DFT results

formula  symmetry  method  cell volume V [Å³]  number of atoms in the cell  volume per atom [Å³]
Ca3HgO  Pm-3m  PET-OMat-S (machine-learned potential)  115.0  5  23.01